A Cd dopant on a Zn site in Al4ZnPd [#97] (1 out of 4) was studied in PET-MAD-S 1.6 (machine-learned potential), where its energy of substitution equals 1.09 eV.
InHgTeCl3 [#11] was studied in r2SCAN, where its electronic part of the relative permittivity (εel) equals 4.65.
Zr2MnLi2I12 [#162] was studied in a learned potential, Reuss's bound at 300 K, on a structure that the potential relaxed and DFT didn't, where its bulk modulus in the Reuss approximation at room temperature computed with a machine-learned force field equals 14 GPa.
Within r2SCAN, of the electrons alone, at long wavelengths, CsLuO2 [Ima2] is found to have a RI of 1.781 and a double refraction of 0.022.
Within PBE, EuRu2Si2 [I4/mmm] is found to have a G-modulus of 69.9 GPa and a tensile modulus of 174 GPa.
Na2Pt3Si5 [Ibam] was studied in r2SCAN, where its theoretical density equals 7.63 g/cc, its decomposition energy ΔEd (compound minus competing phases) equals 46 meV/atom, its energy of cohesion equals 4.76 eV/atom and its Fermi-level density of states equals 0.38 per eV per atom.
Within PBE, cobalt dioxide (CoO2) [#87] (without spin polarization) is found to have a theoretical density of 4.68 g/cc, an energy of cohesion of 4.66 eV/atom and a Fermi-level density of states of 1.43 per eV per atom.
Within G0W0 from r2SCAN, LiYSe2 [R-3m] (start: r²SCAN) is found to have a minimum direct G0W0 band gap (r2SCAN starting point) of 4.23 eV and a r2SCAN-based G0W0 direct–fundamental gap difference of 1.25 eV.
TiAl2Si [I-4m2] was studied in r2SCAN, where its G-modulus equals 103 GPa and its tensile modulus equals 244 GPa.
Within r2SCAN, a Bi dopant on a Ge site in ThGeSe [#139] (1 out of 10) is found to have an energy of substitution of 0.36 eV.
MoLiO3 [#204] was studied in r2SCAN, where its theoretical density equals 4.84 g/cc, its energy of cohesion equals 5.33 eV/atom and its Fermi-level density of states equals 0.247 per eV per atom.
Within PBEsol, RbO3Br [#160] is found to have a minimum optical phonon frequency ω_min at the Γ point (imaginary modes negative) of 74.78 1/cm.